Formula & Space group & Method & Result \\
\hline
A15 Mo$_3$Ga & - & PET-OMat (a learned potential that was trained on PBE), at its own relaxed structure and not DFT's & unit-cell volume 121.9 Å³; number of formula units Z 2 \\
4H-ZnS & - & PW91 & unit-cell volume 164.8 Å³; number of formula units Z 4 \\
NaFeF3 & Cc & r2SCAN+U & unit-cell volume 250.0 Å³; number of atoms in the cell 20 \\
Hf$_2$Ti$_2$CrN$_4$ & Cm, No. 8 & DFT (PBEsol) & unit-cell volume (18 atoms) 195.8 Å³ \\
Li$_3$NpSe$_4$ & P2/c, No. 13 & r2SCAN meta-GGA & unit-cell volume 348.8 Å³; number of atoms in the cell 16; volume per atom 21.80 Å³ \\
Sn$_3$CGe$_2$ & P3m1, No. 156 & PET-OMat-S (machine-learned potential) & unit-cell volume 151.9 Å³; number of formula units Z 1 \\
Al$_2$P$_2$Se$_5$S & Cm, No. 8 & r2SCAN+D3(BJ) & unit-cell volume 505.1 Å³; number of atoms in the cell 20 \\
CsCl-type YAs & - & DFT (PBEsol) & unit-cell volume (Z = 1) 43.93 Å³ \\